DFT results

DFT (r2SCAN) predicts that Sr2Hg2U3O12 (C2/m) has a volume of the conventional unit cell (Z = 2) of 547.2 Å³. r²SCAN+U predicts that VOF (Pnma, #62) has a volume of the conventional unit cell (12 atoms) of 118.9 Å³. RPBE predicts that antifluorite Na2Se (Fm-3m) has a volume of the conventional unit cell (12 atoms) of 341.5 Å³ and a volume per atom of 28.46 Å³. DFT (PBE) gives GaIn2P2As (Imm2, #44) a volume of the conventional unit cell (Z = 2) of 306.1 Å³. hybrid DFT (HSE06) gives Cu3SbSe4 (I-42m) a volume of the conventional unit cell of 367.0 Å³, a number of formula units Z of 2 and a volume per atom of 22.94 Å³. DFT (r2SCAN) predicts that Ag4TeF10 (I4/m, #87) has a volume of the conventional unit cell of 411.3 Å³ and a number of atoms in the cell of 30. DFT (r2SCAN) gives Sn2Pt4Sc3 (P-62m, #189) a volume of the conventional unit cell of 173.2 Å³ and a number of atoms in the cell of 9. DFT (r2SCAN) gives Hg2AgPd3 (Cmmm, #65) a volume of the conventional unit cell of 204.0 Å³, a number of formula units Z of 2 and a volume per atom of 17.00 Å³.